Calculated properties

Y2Ir3PdGa4 in P-4m2 / r2SCAN / atomic volume: 17.9 Å³ per atom
InGa4NAs4 in R3m, cadmium atom occupying a gallium lattice site (site 1 of 4), 1 out of 16 / HSE06 / theoretical energy gap between occupied and unoccupied states: 0.000 eV
KAc2Cl7 in R-3m / r2SCAN+rVV10 / E above hull: 93 meV/atom / crystal binding energy relative to isolated atoms: 4.53 eV/atom / calculated density: 3.91 g/cm3 / formation energy with SOC: -2.751 eV/atom
Cs3Rb3SrI8 in R-3m / r2SCAN+rVV10 / E above hull: 30 meV/atom / crystal binding energy relative to isolated atoms: 3.00 eV/atom / calculated density: 3.55 g/cm3 / formation energy with SOC: -1.756 eV/atom
Er2Ni2Sn in P4/mbm / r2SCAN / bulk modulus B_0: 98 GPa
Ag10Au2In3Bi in Pmmm / MACE-MPA-0 (machine-learned potential) / lowest Γ-point phonon frequency excluding acoustic modes (imaginary reported as negative): 33.64 cm^-1
(111)-oriented Cu3Au-type NbIr3 surface, NbIr3-terminated, with NbIr3 beneath / r2SCAN / work function: 5.26 eV
Li4CrPu3S8 in R-3m / r2SCAN / magnetization: 0.65 T
ErMnGe in Pnma / r2SCAN (remark: 4f moments left out) / magnetic moment per atom: 0.00 μB per atom
NbV3Ru4 in P4/mmm / r2SCAN / bulk resistivity times mean free path along the axis where the product is largest: 53.4 ×10⁻¹⁶ Ω m²
NaLiTeCl6 in P-31c / HSE06 / theoretical energy gap: 3.94 eV
NaSnVCl6 in P-31c / r2SCAN+U+rVV10 / mean atoms-in-molecules (AIM) basin volume for Na: 8.7 Å³ / mean atoms-in-molecules (AIM) basin volume for Sn: 22.5 Å³ / mean atoms-in-molecules (AIM) basin volume for V: 9.4 Å³ / mean atoms-in-molecules (AIM) basin volume for Cl: 30.5 Å³
MgVRu2 in P4/mmm / PET-OMat-S (machine-learned potential) / atomic volume: 14.4 Å³ per atom
Gd4IrCd in F-43m / r2SCAN / mean atoms-in-molecules (AIM) basin volume for Gd: 24.0 Å³ / mean atoms-in-molecules (AIM) basin volume for Ir: 33.4 Å³ / mean atoms-in-molecules (AIM) basin volume for Cd: 32.5 Å³
L21 ScCu2Al / r2SCAN / critical temperature T_c (Coulomb pseudopotential μ* = 0.10): 0.00 K / critical temperature T_c (Coulomb pseudopotential μ* = 0.16): 0.00 K
AcNiSi3 in I4mm / r2SCAN / plasma frequency: 4.71 eV / v_F,rms: 8.59 ×10⁵ m/s / interconnect figure of merit ρλ: 19.8 ×10⁻¹⁶ Ω m² / smallest principal plasma frequency: 2.38 eV / maximum plasma frequency: 5.51 eV / figure of merit ρλ along the optimal transport axis: 14.9 ×10⁻¹⁶ Ω m²
TmBi2O4I in P4/mmm / r2SCAN / Fröhlich coupling constant α for electrons: 1.21 / electron polaron stabilization energy: 50 meV / polaron mass for electrons: 0.29 m_0 / average longitudinal optical (LO) phonon energy: 42 meV
C2H8Br3CuNO in P-1 / r2SCAN+rVV10 / centroid of the N-projected phonon DOS: 709 cm^-1 / centroid of the H-projected phonon DOS: 1730 cm^-1 / centroid of the Cu-projected phonon DOS: 143 cm^-1 / centroid of the C-projected phonon DOS: 821 cm^-1 / centroid of the O-projected phonon DOS: 425 cm^-1 / centroid of the Br-projected phonon DOS: 101 cm^-1
ZrPd6Au2 in P42/mnm / r2SCAN / D(E_F): 0.38 per eV per atom
SrMg(CO3)2 in R-3 / r2SCAN / bulk-to-shear modulus ratio: 2.34 / longitudinal speed of sound: 6.47 km s⁻¹ / transverse wave speed c_T: 3.37 km s⁻¹ / average sound velocity: 3.77 km s⁻¹ / Debye temperature: 498 K / glass limit of κ_lat: 1.4 W m⁻¹ K⁻¹
Ga3O3(PO4) in R3m, aluminum atom occupying a gallium lattice site / r2SCAN with HSE06 band edges / charge-state transition level (+1/0) referenced to the VBM: 1.09 eV / charge-state transition level (+1/0) under the CBM: 4.34 eV
Y4SiSe3 in I4/mmm, neutral silicon vacancy, 32-atom supercell / PBEsol / near-Fermi-level density of states (DOS, window half-width ≈ 0.4 eV): 0.406 states/eV per atom
ordered Ge0.3125Si0.6875 in P1 / r2SCAN (remark: signs depend on the cell's orientation) / frequency-doubling coefficient d33: -0.92 pm/V / frequency-doubling coefficient d13: -0.90 pm/V / frequency-doubling coefficient d22: 0.65 pm/V / frequency-doubling coefficient d16: -0.63 pm/V / frequency-doubling coefficient d23: -0.37 pm/V / frequency-doubling coefficient d12: -0.35 pm/V
Fd-3m LaNi2(100) on Cmmm Nb5B6(010) / r2SCAN+rVV10 / work of separation W_sep: 3.73 J/m2 / minimum interfacial distance: 2.13 Å / work function of the film minus that of the substrate: -1.05 eV